Simulation summary

compound & space group & case & functional & result \\
\hline
SrInN & P4/nmm & - & DFT (r2SCAN) & cell volume per atom 21 Å3/atom \\
Sn2P2S6 & Pc & on the r2SCAN structure & G₀W₀@r2SCAN, plus r2SCAN's shift by spin-orbit coupling & calculated E_g 3.2 eV \\